r2SCAN run on AgSnVO5 [C2/c, No. 15] finished: conventional cell volume (32 atoms) = 431.7 Å³, volume per atom = 13.49 Å³